Computed values

* α-MnMoO4 [C2/m]: vdW-DF2 conventional cell volume 722.9 Å³, number of formula units Z 8